DFT results

r²SCAN run on Hf2ZrFe4Si4 (space group Immm) finished: net magnetization = 0.0 μ_B/atom
r2SCAN+U run on Ti3SiO6 (space group P-1) finished: net magnetization = 0.0 μ_B/atom